| Formula | Symmetry | Method | Result |
|---|---|---|---|
| LiVMo2Se6 | P6_3/mcm | r²SCAN | net magnetic moment 0.00 μB/formula unit |
| RbK3Nb3SbO12 | Cm | r²SCAN | magnetic moment per formula unit 0.00 μB |
| Pd3C2 | Immm | r²SCAN | total magnetic moment per formula unit 0.00 μB |
| ZrAlGe | I4/mmm | r²SCAN | total spin moment per formula unit 0.00 μB |